Compound	Space group	Method	Remark	Néel point [K]	T_MFA [K]	Curie–Weiss temperature [K]
BaFe2Si2	I4/mmm, no. 139	DFT-r2SCAN	With all its spins parallel, the crystal lies 70 meV per spin above this order in r2SCAN, which is far less than in the model. So its spins don't follow the model, and none of these values can be relied on	280	976	-2240